Calculated properties

At the r2SCAN shifted to the HSE06 gap level, Bi₃RuO₇ (C222₁) shows a refractive index at 589 nm (along a) of 2.41, a refractive index at 589 nm (along b) of 1.92 and a refractive index at 589 nm (along c) of 1.81.

At the r2SCAN + spin-orbit coupling level, electrons in wurtzite-stannite Cu2HgGeS4 (Pmn21) (remark: The undoped crystal's own electrons and holes change the coefficient by 10 μV/K or more up to 10¹⁸ per cm³ at 600 K and up to 10¹⁹ at 900 K, and the second set's often at heavier doping and lower temperature too. Those values hang on the gap, and on giving electrons and holes the same relaxation time. r2SCAN usually makes a gap too narrow. HSE06 gives these bands a gap of 1.18 eV) shows a Seebeck coefficient at 600 K (doping 1e+18 per cm³) of -260 μV/K, a Seebeck coefficient at 600 K (doping 1e+19 per cm³) of -141 μV/K and a Seebeck coefficient at 600 K (doping 1e+20 per cm³) of -53 μV/K.

According to DFT-r2SCAN, La₅Cu₂Ga₅ (C2/m) has an electrons per atom (filled shells, La 5d) of 2.1, a band centre from the Fermi level (filled shells, La 5d) of -1.74 eV, an electrons per atom (filled shells, La 4f) of 0.1, a band centre from the Fermi level (filled shells, La 4f) of -1.12 eV, an electrons per atom (filled shells, Cu 3d) of 9.7 and a band centre from the Fermi level (filled shells, Cu 3d) of -3.14 eV.

At the DFT-r2SCAN level, Pt2Sb (Aea2) shows an absorption of a small sphere in water (400 to 700 nm) of 13 μm²/μm³ and an absorption of a small sphere in water (700 to 1350 nm) of 4.3 μm²/μm³.

According to DFT-r2SCAN, 6H-ZnSe (P6₃mc) has a mean Bader basin volume (Zn) of 14.6 Å³ and a mean Bader basin volume (Se) of 30.8 Å³.

At the r2SCAN+rVV10 level, non-crystalline Sb₀.₃P₀.₀₈Te₀.₆₂ (remark: a learned potential made the glass; its conductivities tend to be high) shows a Cahill-Pohl minimum thermal conductivity at 300 K of 0.25 W/(m K), a Cahill-Pohl minimum thermal conductivity at high temperature of 0.25 W/(m K), a longitudinal speed of sound of 2.30 km/s and a transverse speed of sound of 1.21 km/s.

At the DFT-r2SCAN level, Y₂RuPd (P4/mmm) shows a plasma frequency of 3.65 eV, a rms Fermi velocity of 5.34 ×10⁵ m/s, a resistivity times mean free path of 21.5 ×10⁻¹⁶ Ω m², a lowest plasma frequency of 2.60 eV, a highest plasma frequency of 5.14 eV and a resistivity times mean free path along best axis of 10.8 ×10⁻¹⁶ Ω m².

According to r2SCAN+rVV10, Rb₂AuBi (Cmcm) has a bulk over shear modulus of 2.74, a longitudinal sound speed of 1.98 km/s, a transverse sound speed of 0.98 km/s, a mean sound speed of 1.10 km/s, a Debye temperature of 97 K and a minimum lattice thermal conductivity of 0.19 W/(m K).